{"formula": "tetragonal HfSnO4", "sg": "No. 115", "xc": "PBEsol", "volume of the unit cell (Z = 1) [Å³]": 67.24}
{"formula": "Sn2Si", "sg": "P3m1", "xc": "LDA", "volume of the conventional unit cell (Z = 2) [Å³]": 174.9, "volume per atom [Å³]": 29.15}
{"formula": "tetragonal Ni9ZnBi2", "sg": "No. 123", "xc": "MS0", "remark": "doubtful", "cell volume (12 atoms) [Å³]": 151.4, "volume per atom [Å³]": 12.62}
{"formula": "TiCoCuAl", "sg": "P4mm", "xc": "PBEsol", "unit cell volume (4 atoms) [Å³]": 50.49}
{"formula": "K3BaSbTe", "sg": "P-6m2", "xc": "r²SCAN", "unit cell volume (6 atoms) [Å³]": 231.1}
{"formula": "cubic AuCd4", "sg": "No. 229", "xc": "r²SCAN", "volume of the unit cell [Å³]": 251.0, "number of formula units Z": 2}
{"formula": "cubic Ba4HfSb4", "sg": "No. 218", "xc": "r²SCAN+rVV10", "cell volume (Z = 8) [Å³]": 2978}
{"formula": "CdAl4As4Se", "sg": "R3m", "xc": "HSE06", "volume of the unit cell (hexagonal axes, 30 atoms) [Å³]": 717.5}
{"formula": "RbF·H2O", "sg": "C2/m", "xc": "r²SCAN", "unit cell volume [Å³]": 290.6, "number of atoms in the cell": 20}
{"formula": "trigonal AlBP2", "sg": "No. 156", "xc": "r²SCAN", "conventional cell volume [Å³]": 63.83, "number of formula units Z": 1}
{"formula": "orthorhombic AlP2O5N", "sg": "No. 42", "xc": "r²SCAN", "volume of the unit cell (72 atoms) [Å³]": 1284}
{"formula": "ZnGaAlSe4", "sg": "I-4", "xc": "PBEsol", "unit cell volume (Z = 2) [Å³]": 329.7}
{"formula": "Sc2InGaO6", "sg": "R3", "xc": "SevenNet-0 (machine-learned potential)", "unit cell volume (hexagonal axes) [Å³]": 353.4, "number of formula units Z": 3, "volume per atom [Å³]": 11.78}
{"formula": "tetragonal Y2GaAlC", "sg": "No. 123", "xc": "vdW-DF2", "conventional cell volume [Å³]": 101.8, "number of formula units Z": 1}
{"formula": "monoclinic InAlBSb3", "sg": "No. 8", "xc": "PBEsol", "unit cell volume (24 atoms) [Å³]": 638.5}
{"formula": "orthorhombic DyTiFe11", "sg": "No. 44", "xc": "r²SCAN", "unit-cell volume (26 atoms) [Å³]": 348.7}